Simulation summary

RbCdInCl₆ [P312] by r²SCAN+D3(BJ)-ATM -> cell volume V 278.4 Å³, number of formula units Z 1